* zirconium trisulphide (P2_1/m, No. 11), -1.2% (001) biaxial strain: GFN1-xTB (tight binding) (remark: doubtful: it relaxed to a cell whose proportions differ from the given one's by over 8%) theoretical Eg 0.95 eV; vs lab value: unstrained ZrS3 (ZrSe3 type, P21/m): optical gap 2.2 eV (optical absorption)
* Pb3GeO5 (P2_1, No. 4), V_O, Wyckoff site 2a, x = 0.12, y = 0.69, z = 0.89: HSE06 hybrid DFT (remark: further charges may be stable) (2+/1+) charge transition level above the VBM 1.69 eV, (2+/1+) charge transition level below the CBM 1.61 eV, (1+/0) charge transition level above the VBM 1.73 eV, (1+/0) charge transition level below the CBM 1.57 eV, (0/2-) charge transition level above the VBM 3.21 eV, (0/2-) charge transition level below the CBM 0.10 eV
* BeZn3S4 (I-42m), (100) surface, 5.2 Å film: vdW-DF2 surface electron affinity 5.69 eV
* ordered Si0.125Ge0.875 (P-4m2, No. 115), uniaxial strain ε = -2% along [110]: Tersoff (force field) lowest zone-center optical phonon frequency (negative if imaginary) 99.85 cm⁻¹
* Mg2In2SeS4 (P-3m1, No. 164): r2SCAN+rVV10 energy above hull (E_hull) 55 meV atom⁻¹, cohesive energy (E_coh) 3.78 eV per atom, density 3.91 g/cm³
* beryllium diboride (F-43m, No. 216): the RPA on two polymorphs (on r2SCAN's orbitals) ΔE_RPA (this structure minus the other) 91 meV atom⁻¹
* lanthanum rhodium iridium boride La2Rh2Ir3B4 (Fmmm, No. 69): r2SCAN meta-GGA second-order elastic constant C11 416 GPa, second-order elastic constant C12 123 GPa, second-order elastic constant C13 115 GPa, second-order elastic constant C22 308 GPa, second-order elastic constant C23 147 GPa, second-order elastic constant C33 385 GPa
* AlAs(110) covered by CaMg2As2(10-11): r2SCAN+rVV10 work of interfacial separation 0.519 J m-2, shortest interfacial contact distance 2.59 Å, dipole potential step across the interface -1.20 eV
* PtPbPO6 (P312, No. 149), lattice parameters set to PtPbAsO6 values: HSE06 hybrid DFT lowest zone-center optical phonon frequency (negative if imaginary) 91.17 cm⁻¹
* cesium rubidium thallium bromide Cs3Rb2TlBr6 (C2/m, No. 12): r2SCAN+rVV10 second-order elastic constant C44 16.9 GPa, second-order elastic constant C55 5.0 GPa, second-order elastic constant C66 3.4 GPa, second-order elastic constant C15 6.1 GPa, second-order elastic constant C25 -3.5 GPa, second-order elastic constant C35 -3.2 GPa
* Ti2VC2 (C2/m), (010) surface, ending in Ti2VC2 over Ti2VC2: r2SCAN meta-GGA workfunction 3.98 eV
* Tb2O(SeO3)2 (P4_2/ncm, No. 138), at T = 300 K: r2SCAN meta-GGA cutoff frequency for 50% of the phonon heat transport in 100 nm grains 64 cm⁻¹, cutoff frequency for 90% of the phonon heat transport in 100 nm grains 414 cm⁻¹
* Mn9Te2Cl16 (Pnnm, No. 58): r2SCAN+rVV10 max. atomic moment 4.42 μB, μ_0M_s 0.00 T
* Ta4Nb5Au (P4/mmm): r2SCAN meta-GGA Ta 5d partial density of states at the Fermi level per eV per Ta atom 0.85, Nb 4d partial density of states at the Fermi level per eV per Nb atom 1.07, Au 5d partial density of states at the Fermi level per eV per Au atom 0.19
* AgAlGeTe4 (I-4, No. 82): r2SCAN+rVV10 rms atomic displacement of silver per Cartesian direction at 0 K 0.050 Å, rms atomic displacement of aluminum per Cartesian direction at 0 K 0.056 Å, rms atomic displacement of germanium per Cartesian direction at 0 K 0.044 Å, rms atomic displacement of tellurium per Cartesian direction at 0 K 0.042 Å
* intermetallic LaZnGa3 (I4mm, No. 107): r2SCAN meta-GGA unscreened plasma energy of the conduction electrons 4.20 eV, smallest principal Drude plasma energy ħω_p 2.86 eV, lowest-energy plasmon 13.41 eV, plasmonic quality factor −ε1/ε2 at 633 nm 0.09, solar absorptivity of the opaque material 36 %, T_vis of a 10 nm film 16 %